First-principles data

We ran r2SCAN+rVV10 on Br4CaRbTl (space group I4mm) and found that its energy above the ground-state hull is 69 meV atom⁻¹, its cohesive energy of the solid is 3.41 eV per atom, its calculated density is 4.16 g/cm³ and its DFT+SOC formation energy is -1.760 eV per atom.